At the PBEsol level, La$_8$Au$_2$Ag (C2/m) shows a volume of the conventional unit cell (22 atoms) of 650.3 Å³.

At the HSE06 level, SrYAuS$_3$ (P2$_1$/m) shows a unit cell volume (12 atoms) of 282.2 Å³.

At the r2SCAN level, PtHg$_4$ (Im$\bar{3}$m) shows a cell volume V of 247.6 Å³, a number of formula units Z of 2 and a volume per atom of 24.76 Å³.

According to PBE+D3, InGaSe$_2$ (P3m1) has a unit cell volume of 222.0 Å³ and a number of formula units Z of 2.